| Crystal | Symmetry | Theory | Result |
|---|---|---|---|
| Ti$_{2}$Zn$_{5}$Al | Pbam, No. 55 | DFT (r2SCAN) | mean interband ε″ (800–2500 nm) 26 |
| strontium hexafluorozirconate | R$\bar{3}$m, No. 166 | r2SCAN with spin–orbit coupling | valence-band spin-splitting energy 0.00 meV; valence-band linear Rashba/Dresselhaus spin-splitting coefficient 0.00 eV Å; conduction-band spin splitting 0.00 meV; CB spin-splitting coefficient α 0.00 eV Å |